DFT results

crystal  symmetry  functional  result
GeSi2  Imma, no. 74  SevenNet-l3i5 (machine-learned potential)  unit cell volume (Z = 4) 257.7 Å³
LaPt2Ga  Pnma, no. 62  r²SCAN  unit cell volume (16 atoms) 333.0 Å³; volume per atom 20.81 Å³
Li2GaAlO4  C2/m, no. 12  MACE-MPA-0 (machine-learned potential)  unit cell volume 139.4 Å³; number of formula units Z 2
C3S8  P-1  optPBE-vdW  unit cell volume 477.4 Å³; number of atoms in the cell 22
Al3NPAs  P3m1  HSE  unit cell volume (Z = 2) 210.6 Å³
Sr2CoPd3Ge4  P-4m2, no. 115  r²SCAN  unit cell volume 194.0 Å³; number of formula units Z 1
chalcopyrite CuGaSe2  I-42d  PBEsol+U  unit cell volume 344.3 Å³; number of atoms in the cell 16
double perovskite Ba2YSbO6  Fm-3m  HSE  unit cell volume (Z = 4) 595.8 Å³
ZnIn22SnO32  P-42m, no. 111  r2SCAN+rVV10  unit cell volume (Z = 1) 781.8 Å³; volume per atom 13.96 Å³
α-GeSe  Pnma, no. 62  r2SCAN+rVV10  unit cell volume (Z = 4) 189.3 Å³; volume per atom 23.66 Å³
InPS4  I-4, no. 82  PBE0  unit cell volume (Z = 2) 303.5 Å³
Cd6TiO8  Fm-3m  HSE  unit cell volume 804.6 Å³; number of formula units Z 4